Computed values

Q: What does HSE06 give for PdSnP (P21/c)?
A: The calculated electronic band gap Eg with SOC included is 0.00 eV.

Task: estimate the HSE06 result for HfSe₅ (Cmcm).
Answer: calculated electronic band gap Eg with SOC included 0.13 eV